Calculations on chalcopyrite LiInTe2 in I-42d with r2SCAN + spin-orbit coupling yield a conductivity-to-relaxation-time ratio (undoped, a direction, 900 K) of 0.00013 ×10¹⁸ per Ω m s and a conductivity-to-relaxation-time ratio (undoped, c direction, 900 K) of 9e-05 ×10¹⁸ per Ω m s.